Calculated properties

With r²SCAN+rVV10 and r²SCAN, we obtain for Sn(PF6)F (P1) an electron polaron coupling constant α of 8.59, an αh of 15.9 and an average longitudinal optical (LO) phonon energy of 35 meV. With r²SCAN+rVV10 and r²SCAN, we obtain for ordered Zr₀.₇₅Ti₀.₂₅S₂ (R3̄m, no. 166) an electron polaron coupling constant α of 1.53, a polaron binding energy for electrons of 53 meV, a polaronic electron mass of 0.80 mₑ, an αh of 1.74, a hole polaron binding energy of 63 meV and a polaron mass for holes of 1.2 mₑ. With DFT (r2SCAN), we obtain for BeZnGe₂As₄ (I4̄, no. 82) an electron polaron coupling constant α of 0.077, a polaron binding energy for electrons of 2.6 meV, a polaronic electron mass of 0.22 mₑ, an αh of 0.091, a hole polaron binding energy of 3.1 meV and an average longitudinal optical (LO) phonon energy of 34 meV. Calculations on BaSrCaSeO₆ (F4̄3m, no. 216) with DFT (r2SCAN) yield an electron polaron coupling constant α of 2.62, a polaron binding energy for electrons of 148 meV, a polaronic electron mass of 0.93 mₑ, an αh of 5.32, a hole polaron binding energy of 314 meV and an average longitudinal optical (LO) phonon energy of 54 meV. With r²SCAN+rVV10 and r²SCAN, we obtain for KLaGeS4 (P21) an electron polaron coupling constant α of 3.29, a polaron binding energy for electrons of 93 meV, an αh of 3.02, a hole polaron binding energy of 87 meV and an average longitudinal optical (LO) phonon energy of 27 meV. Calculations on CuIn5Te8 (P-42m) with r²SCAN+rVV10 and r²SCAN yield an electron polaron coupling constant α of 0.215, a polaron binding energy for electrons of 3.9 meV, a polaronic electron mass of 0.11 mₑ, an αh of 0.474, a hole polaron binding energy of 8.6 meV and a polaron mass for holes of 0.51 mₑ. With DFT (r2SCAN), we obtain for CdGe2O5 (P-1) an electron polaron coupling constant α of 1.46, a polaron binding energy for electrons of 90 meV, a polaronic electron mass of 0.35 mₑ, an αh of 6.85 and an average longitudinal optical (LO) phonon energy of 60 meV. With DFT (r2SCAN), we obtain for melilite-type Sr₂MgGe₂O₇ an electron polaron coupling constant α of 2.61, a polaron binding energy for electrons of 133 meV, a polaronic electron mass of 0.72 mₑ and an average longitudinal optical (LO) phonon energy of 49 meV. With DFT (r2SCAN), we obtain for Ba₂Cu₂Cd₂S₅ (C2/m, no. 12) an electron polaron coupling constant α of 1.18, a polaron binding energy for electrons of 30 meV, a polaronic electron mass of 0.34 mₑ, an αh of 2.08, a hole polaron binding energy of 55 meV and a polaron mass for holes of 1.4 mₑ. Calculations on BaHBr (P4/nmm, no. 129) with r²SCAN+rVV10 and r²SCAN yield an electron polaron coupling constant α of 2.29, a polaron binding energy for electrons of 92 meV, a polaronic electron mass of 0.81 mₑ, an αh of 3.39, a hole polaron binding energy of 143 meV and an average longitudinal optical (LO) phonon energy of 39 meV. Calculations on Bi₂(SeO₄)(TeO₃)₂ (C2/c, no. 15) with DFT (r2SCAN) yield an electron polaron coupling constant α of 4.66, a polaron binding energy for electrons of 200 meV and an average longitudinal optical (LO) phonon energy of 40 meV. Calculations on CaSO₄ (P6₄22, no. 181) with DFT (r2SCAN) yield an electron polaron coupling constant α of 3.31, a polaron binding energy for electrons of 202 meV, a polaronic electron mass of 1.3 mₑ, an αh of 8.14 and an average longitudinal optical (LO) phonon energy of 58 meV. Calculations on GeAsTe₃ (P3̄1m, no. 162) with r²SCAN+rVV10 and r²SCAN yield an electron polaron coupling constant α of 0.326, a polaron binding energy for electrons of 4.7 meV, a polaronic electron mass of 0.091 mₑ, an αh of 0.887, a hole polaron binding energy of 13 meV and a polaron mass for holes of 0.60 mₑ. With r²SCAN+rVV10 and r²SCAN, we obtain for lizardite (Mg₃Si₂O₅(OH)₄) (P31m, no. 157) an electron polaron coupling constant α of 1.95, a polaron binding energy for electrons of 182 meV, a polaronic electron mass of 0.75 mₑ, an αh of 5.84 and an average longitudinal optical (LO) phonon energy of 91 meV. Calculations on Ge3Sb2O9 (P63/m) with r²SCAN+rVV10 and r²SCAN yield an electron polaron coupling constant α of 2.76, a polaron binding energy for electrons of 178 meV, a polaronic electron mass of 2.1 mₑ, an αh of 3.12, a hole polaron binding energy of 203 meV and a polaron mass for holes of 3.1 mₑ. Calculations on InTaO₄ (I4₁md, no. 109) with DFT (r2SCAN) yield an electron polaron coupling constant α of 2.36, a polaron binding energy for electrons of 179 meV, a polaronic electron mass of 1.3 mₑ, an αh of 3.77, a hole polaron binding energy of 292 meV and a polaron mass for holes of 5.1 mₑ.